Simulation summary

SrTiSi2O7·3H2O (P1) | DFT (r2SCAN) | conventional cell volume (Z = 2): 392.4 Å³
Ta2Ge (No. 140) | DFT (PBE) | conventional cell volume: 204.2 Å³ | number of formula units Z: 4
Ta3V (Pm) | DFT (r2SCAN) | conventional cell volume: 960.4 Å³ | number of atoms in the cell: 56
InGaBiI (No. 186) | vdW-DF-cx | conventional cell volume (8 atoms): 294.4 Å³
α-hexaboron monoxide | rev-vdW-DF2 | conventional cell volume (hexagonal axes, 42 atoms): 308.3 Å³ | volume per atom: 7.340 Å³
InGaAl2N4 (No. 38) | DFT (PBEsol) | conventional cell volume: 189.7 Å³ | number of formula units Z: 2
TaCo (Pnma) | PET-OMat-S (machine-learned potential) | conventional cell volume (Z = 4): 114.9 Å³
TiNbSi2 (No. 166) | DFT (PBEsol) | conventional cell volume (hexagonal axes): 194.8 Å³ | number of atoms in the cell: 12 | volume per atom: 16.23 Å³
In2NSb (R3m) | PET-OMat-S (machine-learned potential) | conventional cell volume (hexagonal axes, 12 atoms): 295.8 Å³
ZrNbSiC (P-6m2) | r²SCAN-L | conventional cell volume: 120.0 Å³ | number of atoms in the cell: 8 | volume per atom: 15.01 Å³
SrPdCuGe2 (No. 119) | MACE-MPA-0 (machine-learned potential) | conventional cell volume: 198.2 Å³ | number of formula units Z: 2 | volume per atom: 19.82 Å³
AuCd-type MoIr | hybrid DFT (HSE06) | conventional cell volume: 57.95 Å³ | number of atoms in the cell: 4 | volume per atom: 14.49 Å³